formula; symmetry; method; remark; result
Sc4Mn4SiGe3; Pm; MACE-MPA-0 (machine-learned potential); not the ground state; "cell volume 198.3 Å³; number of formula units Z 1"
Sr2Au2Sn; P4/mbm; r2SCAN+rVV10; -; "conventional cell volume 270.4 Å³; number of atoms in the cell 10"
MoW3Cr9; R3m; PET-OMat-S (machine-learned potential); -; "conventional cell volume (hexagonal axes) 510.0 Å³; number of atoms in the cell 39"
Li4Ba4Bi3Sb; I4mm; DFT-HSE06; -; "conventional cell volume 770.0 Å³; number of atoms in the cell 24"
In4AlPSb4; Imm2; PET-OMAD-S (machine-learned potential); -; "cell volume 623.9 Å³; number of formula units Z 2"
CuAlCr2S6; R3; DFT (LDA); -; "unit cell volume (hexagonal axes) 478.5 Å³; number of formula units Z 3"
NbAsO5 (niobium oxide arsenate); P4/n; r2SCAN+rVV10; -; "volume of the conventional unit cell 171.9 Å³; number of formula units Z 2; volume per atom 12.28 Å³"
AuHg2GaS4; I-42m; r2SCAN0+SOC; -; "unit cell volume 367.4 Å³; number of formula units Z 2; volume per atom 22.96 Å³"
V3GeN; Cmcm; DFT-r2SCAN; -; "unit-cell volume (20 atoms) 234.5 Å³; volume per atom 11.73 Å³"
HfCuSi; I4/mmm; DFT-r2SCAN; -; "volume of the conventional unit cell 181.1 Å³; number of atoms in the cell 12"
GeSi5N8; Pm; DFT-PBEsol; -; "unit cell volume 152.3 Å³; number of formula units Z 1; volume per atom 10.88 Å³"
Ni2Cu3Al3; C2/m; vdW-DF-cx; -; conventional cell volume (16 atoms) 195.8 Å³
Cd4Zn2Se5Te; P3m1; PBE0; -; cell volume V (Z = 1) 334.7 Å³
Cu4Ag3In3Sn2; R3m; DFT-r2SCAN; -; "conventional cell volume (hexagonal axes) 710.6 Å³; number of formula units Z 3"
PbSe (lead selenide); P4/nmm; DFT-PBE; -; cell volume (4 atoms) 116.3 Å³
SnAs4S7; P-3m1; HSE06+D3; -; "cell volume 237.8 Å³; number of formula units Z 1; volume per atom 19.82 Å³"